Computed values

4H-SnS2 (space group P63mc, hexagonal) by GW (G0W0 from r2SCAN) -> calculated minimum direct band gap 2.776 eV; vs experiment: SnS2 (CdI2 type, P-3m1): smallest direct gap 2.88 eV (single crystal, forbidden direct transitions, optical absorption)
Zr8Re (space group C2/m, monoclinic) by Eliashberg theory (on r2SCAN's linear response, with PBEsol's spin-orbit correction) -> γ (r2SCAN, with SOC correction if any) 72.00 mJ/(mol K²), anisotropic Eliashberg Tc (r2SCAN, with any spin-orbit correction) 14.3 K, electron-phonon coupling parameter λel-ph 1.52, superconducting critical temperature Tc from the isotropic Eliashberg equations 14.0 K, relative width of the superconducting gap distribution on the Fermi surface in r2SCAN, with any spin-orbit coupling correction 32 %, r2SCAN London penetration depth λL in the clean limit, including any SOC correction 105 nm
La2RuPt3Ga4 (space group P-4m2) by DFT-r2SCAN -> CIE L* 79, CIELAB a* -3, b* (CIELAB color) 3, chroma in the CIE L*a*b* colour space 4
Ca2FeIrO6 (space group P21/c) by r2SCAN+U -> magnetization M 0.0 μB per atom